Computed values

| Crystal | Space group | Theory | Remark | Result |
|---|---|---|---|---|
| TaNb$_{2}$Mn$_{3}$Co$_{6}$ | #186 | PBE | another spin order may be lower | net magnetic moment 5.92 μB/formula unit |
| Rb2GaTiBr6 | P21/c | r²SCAN+U+rVV10 | - | net magnetic moment per formula unit 0.00 μB |